Pt3SiY4 (space group No. 31) by r2SCAN => D_calc 9.03 g/cm³, energy above the convex hull of competing phases 22 meV/atom, E_coh 5.99 eV atom⁻¹, electronic density of states at the Fermi level N(EF) 0.43 per eV per atom
PICl6 (space group P1) by r2SCAN+D4 => D_calc 2.39 g/cm³; vs measured: PICl6 (tetragonal, P-421m): density = 2.53 g/cm³ (single crystal, X-ray density from lattice constants, X-ray diffraction)
YbBrF (space group P4/nmm) by PBE => D_calc 6.51 g/cm³, energy above the convex hull of competing phases -10 meV/atom, E_coh 4.21 eV atom⁻¹
Cs2F7Pa (space group No. 15) by r2SCAN => D_calc 5.67 g/cm³, energy above the convex hull of competing phases -39 meV/atom, E_coh 5.16 eV atom⁻¹
Pd2S3Se (space group No. 9) by r2SCAN+rVV10 => D_calc 5.26 g/cm³, energy above the convex hull of competing phases 29 meV/atom, E_coh 3.78 eV atom⁻¹
tungsten monoboride (WB) (space group No. 187) by PBE => D_calc 14.01 g/cm³, energy above the convex hull of competing phases 456 meV/atom, E_coh 7.24 eV atom⁻¹, electronic density of states at the Fermi level N(EF) 0.88 per eV per atom; vs measured: WB (tetragonal, I41/amd): density = 15.5 g/cm³, cohesive energy = 7.73 eV per atom (atomization energy from thermochemical data at 298 K)
ClFITl (space group No. 11) by rev-vdW-DF2 => D_calc 5.45 g/cm³
LaOsP (space group No. 198) by PBE => D_calc 9.43 g/cm³, energy above the convex hull of competing phases 234 meV/atom, E_coh 6.20 eV atom⁻¹, electronic density of states at the Fermi level N(EF) 0.42 per eV per atom